Simulation summary

formula & space group & theory & result \\
\hline
CsAg$_5$Te$_3$ & P4$_2$/mnm & HSEsol & volume of the unit cell 963.0 Å³; number of formula units Z 4 \\
delafossite YCuO$_2$ & R-3m & PET-MAD-S 1.6 (machine-learned potential) & unit cell volume (hexagonal axes) 183.6 Å³; number of atoms in the cell 12; volume per atom 15.30 Å³ \\
KAt & Fm-3m & DFT (r2SCAN) & conventional cell volume 385.8 Å³; number of formula units Z 4 \\
TiO$_2$ & P6$_3$/mmc & PET-OMat-S (machine-learned potential) & unit cell volume 297.5 Å³; number of atoms in the cell 12 \\
hcp In & P6$_3$/mmc & DFT (PBEsol) & unit cell volume (2 atoms) 51.46 Å³ \\
alpha-Sn & Fd-3m & MS0 & unit-cell volume (8 atoms) 281.9 Å³; volume per atom 35.23 Å³ \\
A15 Nb$_3$Te & - & r²SCAN+SOC & conventional cell volume (8 atoms) 146.4 Å³ \\
CuPd$_2$Sn & Fm-3m & DFT (r2SCAN) & cell volume (16 atoms) 246.1 Å³ \\
Pb2Sc14N10S3 & P-6m2 & DFT (r2SCAN) & volume of the unit cell (Z = 1) 408.3 Å³ \\
Ta$_6$FeP$_2$ & P-62m & DFT (PBEsol) & unit-cell volume (9 atoms) 138.2 Å³ \\
TlSbTe$_2$ & R-3m & rev-vdW-DF2 & volume of the conventional unit cell (hexagonal axes) 405.7 Å³; number of formula units Z 3; volume per atom 33.81 Å³ \\
Al$_2$SbP & R-3m & DFT (PBE) & unit cell volume (hexagonal axes) 238.7 Å³; number of atoms in the cell 12 \\